According to r2SCAN meta-GGA, ThPdAl (P-62m, hexagonal) has a unit cell volume (Z = 3) of 192.5 Å³.
According to HSE12+SOC, PdSi2 (Fm-3m) has a unit cell volume of 188.8 Å³ and a number of formula units Z of 4.
According to r2SCAN meta-GGA, RbMo3S3 (P63/m) has a unit cell volume (Z = 2) of 317.2 Å³.
At the r2SCAN meta-GGA level, PbSi3CGe3 (R3m) shows a unit cell volume (hexagonal axes, Z = 3) of 481.4 Å³.
According to HSE06 hybrid DFT, GeSeF2 (Pna2_1, orthorhombic) has a unit cell volume of 399.0 Å³ and a number of formula units Z of 4.
At the MACE-MPA-0 (machine-learned potential) level, K3MoO3F3 (R3, rhombohedral) shows a unit cell volume (hexagonal axes) of 556.0 Å³ and a number of atoms in the cell of 30.
According to r2SCANh, Li2SiS3 (Cmc2_1, orthorhombic) has a unit cell volume (24 atoms) of 467.5 Å³.
According to HSE06 hybrid DFT, LuSb2O4Cl (P4/mmm, tetragonal) has a unit cell volume (8 atoms) of 122.3 Å³.
At the r2SCAN meta-GGA level, MoCrB2 (I-4m2, tetragonal) shows a unit cell volume (16 atoms) of 151.2 Å³ and a volume per atom of 9.450 Å³.
At the r2SCAN+rVV10 level, In7AlP8 (F-43m, cubic) shows a unit cell volume of 1585 Å³ and a number of formula units Z of 4.
At the r2SCAN meta-GGA level, Sc3Fe3InGa8 (Pm-3m) shows a unit cell volume (Z = 1) of 239.2 Å³.
According to HSE06 hybrid DFT, CaPo (Fm-3m) has a unit cell volume (Z = 4) of 279.6 Å³ and a volume per atom of 34.95 Å³.
According to r2SCAN meta-GGA, ordered ZnSe0.5S0.5 (R3m, rhombohedral) has a unit cell volume (hexagonal axes, 12 atoms) of 253.6 Å³.
At the r2SCAN meta-GGA level, InAl2GaAs3Sb (Cm, monoclinic) shows a unit cell volume of 411.6 Å³ and a number of atoms in the cell of 16.
At the EAM (force field) level, CoPd2Cu4 (R3m) shows a unit cell volume (hexagonal axes, Z = 3) of 269.3 Å³ and a volume per atom of 12.82 Å³.
At the r2SCAN+U level, PbVO(PO4) (P-1, triclinic) shows a unit cell volume (16 atoms) of 206.4 Å³ and a volume per atom of 12.90 Å³.
At the DFT (PBEsol) level, Ti4Ru3Al (Pmmm) shows a unit cell volume of 115.5 Å³ and a number of formula units Z of 1.
According to r2SCAN meta-GGA, Y9C (P63/mcm) has a unit cell volume (Z = 2) of 619.0 Å³.
According to DFT (PBEsol), vacancy-ordered double perovskite Rb2WCl6 has a unit cell volume of 952.1 Å³ and a number of formula units Z of 4.
At the r2SCAN meta-GGA level, La6Ag2CN (P2_1/c, monoclinic) shows a unit cell volume (Z = 2) of 535.6 Å³.
According to HSE06 hybrid DFT, BaS2O7 (C2) has a unit cell volume (20 atoms) of 291.6 Å³.
According to PET-OMAD-S (machine-learned potential), Cu2InGaTe4 (I-4, tetragonal) has a unit cell volume (16 atoms) of 453.2 Å³.
According to PBE+D3(BJ), CdZn2Sb2 (P-3m1, trigonal) has a unit cell volume (5 atoms) of 119.0 Å³ and a volume per atom of 23.79 Å³.
According to DFT (PBEsol), YCu (Pm-3m, cubic) has a unit cell volume of 40.16 Å³, a number of formula units Z of 1 and a volume per atom of 20.08 Å³.
According to HSE06 hybrid DFT, InAl3As2Sb2 (Pm) has a unit cell volume (8 atoms) of 218.0 Å³.
According to HSE06 hybrid DFT, BaCe2EuO6 (Pmn21) has a unit cell volume (20 atoms) of 325.8 Å³.
At the MACE-MPA-0+D3(BJ) (machine-learned potential) level, Zn2WO4 (C2/c) shows a unit cell volume of 383.6 Å³, a number of atoms in the cell of 28 and a volume per atom of 13.70 Å³.
According to HSE06 hybrid DFT, In5Al3P4Sb4 (R3m, rhombohedral) has a unit cell volume (hexagonal axes, 48 atoms) of 1345 Å³.
At the r2SCAN meta-GGA level, Ni5SnAs2 (Immm) shows a unit cell volume (Z = 2) of 214.4 Å³ and a volume per atom of 13.40 Å³.
At the MACE-MPA-0 (machine-learned potential) level, LaPt2Si2 (I4/mmm, tetragonal) shows a unit cell volume (10 atoms) of 184.4 Å³.
At the MACE-MPA-0 (machine-learned potential) level, hexagonal TaSi2 shows a unit cell volume of 130.2 Å³, a number of atoms in the cell of 9 and a volume per atom of 14.46 Å³.
At the r2SCAN meta-GGA level, rutile-type MnF2 shows a unit cell volume (6 atoms) of 78.10 Å³.